Crystal, Space group, Case, Functional, Remark, Result
InK₂CsBr₄, P2/m, -, r²SCAN+SOC, -, VB spin splitting 0.00 meV; valence-band spin-splitting coefficient α 0.00 eV Å; spin-splitting energy ΔE (CB) 0.00 meV; conduction-band spin-splitting coefficient α 0.00 eV Å
ordered Hf₀.₅Zr₀.₅O₂, P-4m2, -, r2SCAN, signs depend on the cell's orientation, Pockels tensor component r51 (electronic part) -0.18 pm/V; Pockels tensor component r13 (electronic part) -0.16 pm/V
Ta₆BaO₁₆, Amm2, "neutral missing O atom (VO), Wyckoff position 4d at (0, 0.19, 0.58), in the O-rich limit", r2SCAN, -, formation energy E_f 5.46 eV
zirconium nitride, P6₃/mmc, (11-20) face, RPBE, -, RPBE-calculated carbon adsorption energy ΔE_C* 2.79 eV
Cu2Al2Te3S, C2, -, r²SCAN+rVV10 and r²SCAN, -, mean polar LO phonon energy 39 meV
ZnCaSbF, P4/nmm, calculated at 300 K, r2SCAN, -, median mean free path Λ of thermal energy carriers 7.0 nm; median group velocity v_g of the heat carriers 2.1 km s⁻¹; median heat-carrier lifetime 3.6 ps
AgAu14Al, P4/mmm, -, r2SCAN, -, mean atomic volume 17.3 Å3/atom
Ag3VSe2S2, Cmm2, -, r2SCAN, -, index of refraction for a-polarized light 2.408; refractive index for light polarized along the b axis 2.467; refractive index for light polarized along the c axis 2.414